Simulation summary

Calculations on LaCoAl4 (Pmma) with DFT-PBE yield a density of 4.63 g/cm³, an energy above competing phases of -20 meV/atom, a cohesive energy of 4.35 eV/atom and a states at Fermi level of 0.24 per eV per atom. Experiment gives it a density of 4.61 g/cm³ (orthorhombic).